Calculated properties

crystal	symmetry	theory	remark	result
Hf₃Te₂(001) [I4/mmm]/AgScSe₂(10-12) [P-3m1]	-	r2SCAN+rVV10	this method failed a lab check: work of separation	interfacial work of separation 0.34 J/m2
ordered Hf₀.₅Zr₀.₅C	No. 123	DFT (r2SCAN)	-	Hf 5d orbital occupancy per atom 2.7; Zr 4d orbital occupancy per atom 2.7; C 2p orbital occupancy per atom 3.3; centroid of the occupied C 2p PDOS (E_F = 0) -2.70 eV
C₁₀H₈Cl₂N₂OSV	No. 2	r2SCAN+rVV10	-	nearest-neighbour H–C distance 1.08 Å; nearest-neighbour N–C distance 1.34 Å; nearest-neighbour V–O distance 1.58 Å; nearest-neighbour C–S distance 1.78 Å; nearest-neighbour V–Cl distance 2.31 Å
a-SiO2–ZrO2–La2O3 (85.1 mol% SiO2, 12.3 mol% ZrO2, 2.6 mol% La2O3)	-	r2SCAN with HSE06's shift	a learned potential made the glass	theoretical Tauc gap 5.972 eV; n(633 nm) 1.566